r2SCAN+D4 gives C5H5NBrCl (P-1) a computed electronic band gap of 2.37 eV. PET-MAD-S 1.6 (machine-learned potential) gives Al2GaIn3N6 (Cm) a Voigt–Reuss–Hill shear modulus of 85.46 GPa, a polycrystalline Young's modulus (Hill) of 219.6 GPa, a highest Γ-point phonon frequency of the simulation cell of 705.6 cm-1, an Al5GaN6–In5GaN6 mixing energy (P31m endmembers as reference) of 21.62 meV/atom, a Poisson's ratio (Voigt–Reuss–Hill average) of 0.285 and an empirically estimated Vickers hardness of 12.90 GPa.